DFT results

At the r2SCAN+U level, Tutton salt Rb2Co(SeO4)2·6H2O shows a magnetic moment of 0.10 μB per atom.